- MgGeC2N4 (space group #12): PET-OMAD-S (machine-learned potential) volume of the unit cell (Z = 2) 192.7 Å³
- HgI (space group #139): MACE-MPA-0+D3(BJ) (machine-learned potential) volume of the unit cell 290.0 Å³, number of atoms in the cell 8